compound  space group  functional  unit cell volume (26 atoms) [Å³]
ZrMo3Fe3Sn6  Cmm2  PET-OMat-S (machine-learned potential)  478.3